r2SCAN+rVV10 gives Rb2UTe4 (I4/mmm) a unit cell volume (Z = 2) of 618.8 Å³.